Computed values

CuPd4BaSb2 (space group R-3m)
functional: r²SCAN
hull distance: 101 meV atom⁻¹
atomisation energy per atom: 3.95 eV atom⁻¹
total DOS at the Fermi energy: 0.60 per eV per atom
band value of the electronic specific heat coefficient: 11.20 mJ/(mol K²)
mass per unit volume: 8.72 g/cc
formation enthalpy with spin-orbit coupling: -0.518 eV atom⁻¹